Simulation summary

[DFT-r2SCAN] La2InSi2 (No. 127): hull distance = 16 meV per atom, cohesive energy = 4.67 eV per atom, DOS at the Fermi level = 0.45 per eV per atom, bare electronic specific heat coefficient γ = 5.30 mJ/(mol K²), crystal density = 5.82 g/cm^3
[DFT-r2SCAN] Ca2MgNi3As4 (No. 115): hull distance = 81 meV per atom, cohesive energy = 3.88 eV per atom, DOS at the Fermi level = 0.35 per eV per atom, bare electronic specific heat coefficient γ = 8.3 mJ/(mol K²), crystal density = 5.54 g/cm^3
[DFT-r2SCAN] LaSnOS2 (P4/nmm): hull distance = 81 meV per atom, cohesive energy = 5.10 eV per atom, DOS at the Fermi level = 0.22 per eV per atom, bare electronic specific heat coefficient γ = 2.55 mJ/(mol K²), crystal density = 5.20 g/cm^3, formation enthalpy with spin-orbit coupling = -1.911 eV per atom
[DFT-r2SCAN] BaRh4O8 (No. 166): hull distance = 61 meV per atom, cohesive energy = 4.86 eV per atom, DOS at the Fermi level = 0.33 per eV per atom, bare electronic specific heat coefficient γ = 10.1 mJ/(mol K²), crystal density = 5.67 g/cm^3
[DFT-r2SCAN] CaMg4Ag5 (No. 123): hull distance = 24 meV per atom, cohesive energy = 2.53 eV per atom, DOS at the Fermi level = 0.35 per eV per atom, bare electronic specific heat coefficient γ = 8.4 mJ/(mol K²), crystal density = 5.80 g/cm^3
[DFT-r2SCAN] SrNi3In2 (No. 191): hull distance = 146 meV per atom, cohesive energy = 3.59 eV per atom, DOS at the Fermi level = 0.33 per eV per atom, bare electronic specific heat coefficient γ = 4.74 mJ/(mol K²), crystal density = 7.40 g/cm^3
[DFT-r2SCAN] Y4Zn2In5 (P2/m): hull distance = 89 meV per atom, cohesive energy = 3.37 eV per atom, DOS at the Fermi level = 0.62 per eV per atom, bare electronic specific heat coefficient γ = 16.1 mJ/(mol K²), crystal density = 6.53 g/cm^3
[DFT-r2SCAN] Hf3AgC (No. 63): hull distance = 36 meV per atom, cohesive energy = 6.40 eV per atom, DOS at the Fermi level = 0.50 per eV per atom, bare electronic specific heat coefficient γ = 5.90 mJ/(mol K²), crystal density = 12.42 g/cm^3, formation enthalpy with spin-orbit coupling = -0.485 eV per atom
[DFT-r2SCAN] SrMg2Au2In (No. 164): hull distance = 69 meV per atom, cohesive energy = 2.98 eV per atom, DOS at the Fermi level = 0.36 per eV per atom, bare electronic specific heat coefficient γ = 5.16 mJ/(mol K²), crystal density = 7.62 g/cm^3, formation enthalpy with spin-orbit coupling = -0.575 eV per atom
[DFT-r2SCAN] Ba2Pt4Zn5 (No. 69): hull distance = 54 meV per atom, cohesive energy = 3.75 eV per atom, DOS at the Fermi level = 0.26 per eV per atom, bare electronic specific heat coefficient γ = 6.7 mJ/(mol K²), crystal density = 10.02 g/cm^3, formation enthalpy with spin-orbit coupling = -0.610 eV per atom
[DFT-r2SCAN] CaNi2Si (No. 194): hull distance = 0.0 meV per atom, cohesive energy = 4.56 eV per atom, DOS at the Fermi level = 0.54 per eV per atom, bare electronic specific heat coefficient γ = 5.08 mJ/(mol K²), crystal density = 4.61 g/cm^3
[DFT-r2SCAN] Mg4Cu2Zn (No. 166): hull distance = 101 meV per atom, cohesive energy = 2.33 eV per atom, DOS at the Fermi level = 0.28 per eV per atom, bare electronic specific heat coefficient γ = 4.62 mJ/(mol K²), crystal density = 3.92 g/cm^3
[DFT-r2SCAN] Mn4Pd15Au (No. 123): hull distance = 6 meV per atom, cohesive energy = 4.20 eV per atom, DOS at the Fermi level = 0.85 per eV per atom, bare electronic specific heat coefficient γ = 40.0 mJ/(mol K²), crystal density = 11.14 g/cm^3, formation enthalpy with spin-orbit coupling = -0.305 eV per atom
[DFT-r2SCAN] PbPt2O4 (P-1): hull distance = 0.0 meV per atom, cohesive energy = 4.51 eV per atom, DOS at the Fermi level = 0.35 per eV per atom, bare electronic specific heat coefficient γ = 5.81 mJ/(mol K²), crystal density = 11.77 g/cm^3, formation enthalpy with spin-orbit coupling = -0.828 eV per atom
[DFT-r2SCAN] Ca4MgGa (No. 15): hull distance = 71 meV per atom, cohesive energy = 2.32 eV per atom, DOS at the Fermi level = 1.00 per eV per atom, bare electronic specific heat coefficient γ = 14.10 mJ/(mol K²), crystal density = 2.06 g/cm^3
[r2SCAN+rVV10] PdSnTe3 (No. 11): hull distance = 71 meV per atom, cohesive energy = 3.34 eV per atom, DOS at the Fermi level = 0.36 per eV per atom, bare electronic specific heat coefficient γ = 4.20 mJ/(mol K²), crystal density = 6.94 g/cm^3, formation enthalpy with spin-orbit coupling = -0.245 eV per atom
[r2SCAN+U] Sr3CaCuCo3O12 (No. 6): hull distance = 103 meV per atom, DOS at the Fermi level = 0.26 per eV per atom, bare electronic specific heat coefficient γ = 12.2 mJ/(mol K²), crystal density = 5.51 g/cm^3
[DFT-r2SCAN] Sr3Ni4Ir2As6 (Immm): hull distance = 30 meV per atom, cohesive energy = 4.40 eV per atom, DOS at the Fermi level = 0.50 per eV per atom, bare electronic specific heat coefficient γ = 17.5 mJ/(mol K²), crystal density = 7.71 g/cm^3, formation enthalpy with spin-orbit coupling = -0.700 eV per atom
[r2SCAN+U+rVV10] CuMn3O8 (R-3m): hull distance = 187 meV per atom, DOS at the Fermi level = 0.18 per eV per atom, bare electronic specific heat coefficient γ = 5.0 mJ/(mol K²), crystal density = 4.76 g/cm^3
[DFT-r2SCAN] CeFe4B4 (No. 86): hull distance = 58 meV per atom, cohesive energy = 5.58 eV per atom, DOS at the Fermi level = 0.88 per eV per atom, bare electronic specific heat coefficient γ = 18.63 mJ/(mol K²), crystal density = 7.10 g/cm^3
[DFT-r2SCAN] Pd12Pt5Ag (No. 12): hull distance = 15 meV per atom, cohesive energy = 4.49 eV per atom, DOS at the Fermi level = 1.26 per eV per atom, bare electronic specific heat coefficient γ = 53.6 mJ/(mol K²), crystal density = 14.38 g/cm^3, formation enthalpy with spin-orbit coupling = -0.026 eV per atom
[DFT-r2SCAN] TiCo4Au (F-43m): hull distance = 55 meV per atom, cohesive energy = 4.64 eV per atom, DOS at the Fermi level = 1.02 per eV per atom, bare electronic specific heat coefficient γ = 14.46 mJ/(mol K²), crystal density = 10.47 g/cm^3, formation enthalpy with spin-orbit coupling = -0.146 eV per atom
[DFT-r2SCAN] NiPdCu2 (No. 123): hull distance = 86 meV per atom, cohesive energy = 4.13 eV per atom, DOS at the Fermi level = 0.58 per eV per atom, bare electronic specific heat coefficient γ = 5.52 mJ/(mol K²), crystal density = 10.02 g/cm^3
[r2SCAN+rVV10] MnIn2Se2S2 (R3m): hull distance = 80 meV per atom, cohesive energy = 3.65 eV per atom, DOS at the Fermi level = 0.03 per eV per atom, bare electronic specific heat coefficient γ = 0.56 mJ/(mol K²), crystal density = 4.90 g/cm^3